- Zr5Sn3N in P63/mcm, no. 193: DFT (r2SCAN) total spin moment 0.00 μB/formula unit
- Co4Sb9As3 in R3, no. 146: r2SCAN+rVV10 total spin moment 0.00 μB/formula unit
- TbCuAs2 in P4/nmm, no. 129: DFT (r2SCAN) (remark: 4f moments left out) total spin moment 0.00 μB/formula unit
- Sr13La2Cu2Pd2Ti6O35 in Cm, no. 8: DFT (r2SCAN) total spin moment 0.00 μB/formula unit
- Li5ReN4 in Pmmn, no. 59: DFT (r2SCAN) total spin moment 0.00 μB/formula unit
- Cu7Be in Fm-3m: DFT (r2SCAN) total spin moment 0.00 μB/formula unit
- ReF6 in P-31m: r2SCAN+D3(BJ) (remark: another spin order may be lower) total spin moment 1.00 μB/formula unit
- TiZn16Sn7Si8P32 in P-4, no. 81: r2SCANh total spin moment 0.00 μB/formula unit
- Co13Ni16 in I-43m, no. 217: DFT (r2SCAN) total spin moment 35.32 μB/formula unit
- CrRe2O8 in C2/m: r2SCAN+U+rVV10 total spin moment 0.00 μB/formula unit
- pyrite-type CdS2 in Pa-3, no. 205: r2SCAN+rVV10 total spin moment 0.00 μB/formula unit
- Ca2Bi2Se5 in Pnma, no. 62: r2SCAN+rVV10 total spin moment 0.00 μB/formula unit
- FeCo4Al5 in P4/mmm: DFT (r2SCAN) total spin moment 0.24 μB/formula unit
- Sc2MgMn3P3 in Amm2, no. 38: DFT (r2SCAN) total spin moment 9.70 μB/formula unit
- Cs2Xe6S in Fm-3m, no. 225: DFT (r2SCAN) total spin moment 0.00 μB/formula unit
- Sc2Ti2O7 in C2/c, no. 15: r2SCAN+U+rVV10 total spin moment 0.00 μB/formula unit
- Pd5Ge2 in P4/mmm, no. 123: DFT (r2SCAN) total spin moment 0.00 μB/formula unit
- RhCoPd2 in C2/m, no. 12: DFT-PBEsol (remark: another spin order may be lower) total spin moment 3.43 μB/formula unit
- C14 Laves phase TiFe2 in P63/mmc, no. 194: DFT-PBE total spin moment 2.58 μB/formula unit
- Sr16MgZn7P16 in P1, no. 1: HSEsol total spin moment 0.00 μB/formula unit
- vanadium(IV) selenide (VSe2) in Pnma, no. 62: hybrid DFT (HSE06) (remark: another spin order may be lower) total spin moment 1.07 μB/formula unit
- MnNi5 in Cmmm, no. 65: DFT (r2SCAN) total spin moment 7.00 μB/formula unit
- Fe7Ge in Fm-3m, no. 225: DFT-PBEsol total spin moment 16.14 μB/formula unit
- La2FeReN5 in P4/mcc, no. 124: DFT (r2SCAN) total spin moment 2.15 μB/formula unit